1. K2NiF4-type Ba2RuO4 (I4/mmm, #139): DFT-PBE magnetic moment 1.57 μB per formula unit
2. Li2Ga2PbSn (P63mc): DFT-PBE magnetic moment 0.00 μB per formula unit
3. BiInSe3 (R-3m, #166): r2SCAN+rVV10 magnetic moment 0.00 μB per formula unit
4. NiTaO4 (Cmmm): DFT-PBE (remark: other calculations of this phase find no net moment) magnetic moment 1.14 μB per formula unit
5. InGaO2 (R-3m, #166): DFT-r2SCAN magnetic moment 0.00 μB per formula unit
6. PbIr2O6 (P-31m, #162): DFT-r2SCAN magnetic moment 2.02 μB per formula unit
7. In11Sn4 (P42/mnm): DFT-r2SCAN magnetic moment 0.00 μB per formula unit
8. KOsF6 (R-3): r2SCAN+rVV10 magnetic moment 0.00 μB per formula unit
9. Li2CdPb (R3m, #160): DFT-r2SCAN magnetic moment 0.00 μB per formula unit
10. Pt2Co5Ni3 (P3m1, #156): BEEF-vdW (remark: another spin order may be lower) magnetic moment 11.48 μB per formula unit
11. InGaS3 (P61): r2SCAN+rVV10 magnetic moment 0.00 μB per formula unit
12. ScNb3O6 (P6_322, #182): r2SCANh magnetic moment 0.00 μB per formula unit
13. InTiO3 (P2/m): r2SCAN+U magnetic moment 0.00 μB per formula unit
14. CdI2-type FeBr2 (P-3m1): DFT (LDA) (remark: other calculations of this phase find no net moment) magnetic moment 4.00 μB per formula unit
15. titanium nitride: AM05 magnetic moment 0.00 μB per formula unit
16. Pb4BiMg2Nb3O20 (Cm): DFT-r2SCAN magnetic moment 0.00 μB per formula unit
17. CuMg2I2Br3 (P2_1/m, #11): r2SCAN+rVV10 magnetic moment 0.00 μB per formula unit
18. EuAlBS4 (I222, #23): r2SCAN+rVV10 magnetic moment 7.0 μB per formula unit
19. TlAlSCl2 (Pnma, #62): DFT-r2SCAN magnetic moment 0.00 μB per formula unit
20. RbNa2MnO4 (I-4, #82): PBEsol+SOC (remark: another spin order may be lower) magnetic moment 2.00 μB per formula unit
21. RbLiO2 (P21/c): DFT-r2SCAN magnetic moment 0.00 μB per formula unit
22. TiNiSi-type MnCoSi: DFT (LDA) magnetic moment 3.24 μB per formula unit
23. Sc2Hf2Co4Ge7 (I4/mmm): DFT-PBE magnetic moment 0.00 μB per formula unit
24. CuGe2As3 (Cc, #9): DFT-r2SCAN magnetic moment 0.00 μB per formula unit